compound  symmetry  case  method  remark  formation energy with Fermi level in mid gap [eV]
K2ThSeS2  C2/m  N on S's site, in the growth that favours it most  r²SCAN+rVV10 with HSE06 band edges  further charges may be stable  1.49
Ga2GeSe  #122  Ge antisite on the Ga site (Ge_Ga), Δμ at the growth limit of lowest defect ΔH_f  r²SCAN with HSE06 band edges  -  0.91
K2LiInAs2  #64  Pm at the In position (Pm_In), Δμ at the growth limit of lowest defect ΔH_f  r²SCAN+rVV10 with HSE06 band edges  -  0.40
monoclinic wolframite scandium niobate  -  Cr at the Sc position (Cr_Sc), Δμ at the growth limit of lowest defect ΔH_f  r²SCAN with HSE06 band edges  -  0.02
CaB2C2  #140  B antisite on the C site (B_C), Δμ at the growth limit of lowest defect ΔH_f  r²SCAN with HSE06 band edges  further charges may be stable  2.23
FePS  #14  Fe-site vacancy (V_Fe), Δμ at the growth limit of lowest defect ΔH_f  r²SCAN with HSE06 band edges  further charges may be stable  2.66
cassiterite (stannic oxide)  -  La at the Sn position (La_Sn), Δμ at the growth limit of lowest defect ΔH_f  r²SCAN with HSE06 band edges  further charges may be stable  3.67
Ba2CaAl2P4  #12  La at the Ba position (La_Ba), Δμ at the growth limit of lowest defect ΔH_f  r²SCAN+rVV10 with HSE06 band edges  -  0.27
NdCuS2  P21/c  interstitial S, in the growth that favours it most  r²SCAN with HSE06 band edges  further charges may be stable  1.51
CuGaTeSe  #9  Te-site vacancy (V_Te), Δμ at the growth limit of lowest defect ΔH_f  r²SCAN+rVV10 with HSE06 band edges  further charges may be stable  2.15
ordered Ga0.5Al0.5N  #26  N antisite on the Ga site (N_Ga), Δμ at the growth limit of lowest defect ΔH_f  r²SCAN with HSE06 band edges  -  9.25
cubic magnesium silicide  -  N at the Si position (N_Si), Δμ at the growth limit of lowest defect ΔH_f  r²SCAN with HSE06 band edges  -  2.58
BiIn3Te6  #11  Mg at the In position (Mg_In), 2e (0.46, 0.25, 0.66), under optimal growth conditions for forming this defect  r²SCAN+rVV10 with HSE06 band edges  further charges may be stable  0.05
Au3ScO6  #2  Au antisite on the Sc site (Au_Sc), in equilibrium with the host's decomposition products  r²SCAN with HSE06 band edges  -  1.38
Na3Tm2InSe6  #12  Mg at the Na position (Mg_Na), 4g site at (0, 0.33, 0), under growth conditions most favorable to the defect  r²SCAN+rVV10 with HSE06 band edges  -  0.12
ScWN3  #161  N antisite on the W site (N_W), in equilibrium with the host's decomposition products  r²SCAN with HSE06 band edges  -  3.99
LiNbO3-type ZnTiO3  R3c  F on O's site, in the growth that favours it most  r²SCAN with HSE06 band edges  further charges may be stable  -0.73
Ag2Mo2O7  P-1  Er on Ag's site, site 2i at 0.23 0.73 0.54, in equilibrium with the phases into which the crystal would decompose  r²SCAN with HSE06 band edges  further charges may be stable  1.29
BaTa2V2O11  R-3m  O vacancy, site 9d at 0.5 0 0.5, in the growth that favours it most  r²SCAN with HSE06 band edges  further charges may be stable; By its imaginary polar vibration the perfect crystal would distort at 0 K, and these numbers are for the undistorted form  0.00
InGaS3  Cmc21  Mg on Ga's site, in the growth that favours it most  r²SCAN+rVV10 with HSE06 band edges  further charges may be stable  0.93
LaAs2  Cc  Si on As's site, site 4a at 0.32 0.37 0.97, in the growth that favours it most  r²SCAN with HSE06 band edges  -  1.39
TlAlGeS3  #11  Al antisite on the Ge site (Al_Ge), Δμ at the growth limit of lowest defect ΔH_f  r²SCAN with HSE06 band edges  further charges may be stable  1.14
AsP5  #8  N at the P position (N_P), at (0.6, 0, 0.7) on Wyckoff site 2a, growth optimized to form this defect  r²SCAN+rVV10 with HSE06 band edges  -  1.91
Cd3BeTe4  #121  N at the Te position (N_Te), Δμ at the growth limit of lowest defect ΔH_f  r²SCAN+rVV10 with HSE06 band edges  -  3.53
Ba2YTaO6  Fm-3m  Zr on Y's site, in the growth that favours it most  r²SCAN with HSE06 band edges  The perfect crystal gains by a distortion that a defect or a carrier set off in another calculation, so it is probably unstable at 0 K, and these numbers are for the undistorted form  -1.76
scandium(III) selenide (Sc2Se3)  #70  Sc-site vacancy (V_Sc), 16g site at (0.12, 0.12, 0.38), under growth conditions most favorable to the defect  r²SCAN with HSE06 band edges  further charges may be stable  1.30
MgZn2O3  #44  F at the O position (F_O), 2b lattice site, (x, y, z) = (0, 0.5, 0.74), growth limit where this defect forms most easily  r²SCAN with HSE06 band edges  -  -0.30
chalcopyrite copper indium sulfide  #122  Mg at the Cu position (Mg_Cu), Δμ at the growth limit of lowest defect ΔH_f  r²SCAN with HSE06 band edges  -  0.07
Ba2Sn  #62  interstitial Sn (Sn_i), Δμ at the growth limit of lowest defect ΔH_f  r²SCAN with HSE06 band edges  further charges may be stable  1.70
SrCuAs  #194  O at the As position (O_As), Δμ at the growth limit of lowest defect ΔH_f  r²SCAN with HSE06 band edges  -  3.40
beta-RbSmMo2O8  -  Zr at the Sm position (Zr_Sm), Δμ at the growth limit of lowest defect ΔH_f  r²SCAN with HSE06 band edges  further charges may be stable  -0.38
CsTa3O6(SeO3)2  #164  Cl at the O position (Cl_O), Wyckoff position 6i (0.49, 0.51, 0.82), at the chemical potential limit that most favours the defect  r²SCAN with HSE06 band edges  -  0.85